{"formula": "B2 CoGa", "sg": "Pm-3m", "xc": "PET-OMAD-S (machine-learned potential)", "average linear CTE at 300 K [×10⁻⁶ K⁻¹]": 12.43, "macroscopic Grüneisen parameter at 300 K": 2.016, "C_p at 300 K [J/(mol K)]": 47.40, "298.15 K entropy [J/(mol K)]": 58.28}
{"formula": "CoAuCuSn3(10-10) slab", "sg": "P-3m1, no. 164", "case": "3.5 Å thick layer", "xc": "PBEsol+DMFT", "Sommerfeld coefficient [mJ/(mol K²)]": 85.14}
{"formula": "ZrTi3N4", "sg": "Cmmm", "xc": "r2SCAN, harmonic", "r2SCAN ratio of the top to the bottom of the first phonon gap (1 if gapless)": 1.45, "r2SCAN ZPE [meV atom⁻¹]": 68.7, "vibrational entropy S_vib at 298 K (r2SCAN) [J/(mol K)]": 134.4}
{"formula": "beta-manganese monoboride (MnB)", "expt.": "Sommerfeld coefficient 5.48 mJ/(mol K²), density 6.2 g/cm³ (288 K)", "xc": "r²SCAN", "energy above the convex hull [meV atom⁻¹]": 0.0, "cohesive energy per atom [eV/atom]": 5.18, "electronic density of states at the Fermi level N(E_F) [per eV per atom]": 0.19, "Sommerfeld parameter γ from the bare DOS at E_F [mJ/(mol K²)]": 0.90, "volumetric mass density [g/cm³]": 6.56}
{"formula": "chromium diboride (CrB2)", "sg": "P6_3/mmc, no. 194", "expt.": "CrB2 (P6/mmm): heat capacity 52.5 J/(mol K)", "xc": "r²SCAN", "constant-volume heat capacity at 50 K [J/(mol K)]": 0.9, "constant-volume heat capacity at 100 K [J/(mol K)]": 8.4, "constant-volume heat capacity at 200 K [J/(mol K)]": 28.8, "constant-volume heat capacity at 298 K [J/(mol K)]": 44.1, "constant-volume heat capacity at 600 K [J/(mol K)]": 63.9, "constant-volume heat capacity at 1000 K [J/(mol K)]": 70.5}
{"formula": "CdSb-type zinc monoantimonide (ZnSb)", "expt.": "standard entropy 89.7 J/(mol K) (298 K)", "xc": "r²SCAN", "S_vib at 50 K [J/(mol K)]": 13.2, "S_vib at 100 K [J/(mol K)]": 34.6, "S_vib at 200 K [J/(mol K)]": 64.4, "S_vib at 298 K [J/(mol K)]": 83.4, "S_vib at 600 K [J/(mol K)]": 117.6, "S_vib at 1000 K [J/(mol K)]": 143.0}
{"formula": "Fr2CsH3", "sg": "P-3m1, no. 164", "xc": "r2SCAN, harmonic, at constant volume", "harmonic heat capacity C_V at 298 K (r2SCAN) [J/(mol K)]": 121.8}
{"formula": "CuZn alloyed with Au at 1 of 10 Cu positions and Ga at 3 of 10 Zn positions", "xc": "r²SCAN", "reaction volume change ΔV/V_0 (elements → compound) [%]": -7.02, "Δ_fH [eV/atom]": -0.1007, "energy relative to competing phases [eV/atom]": 0.0330}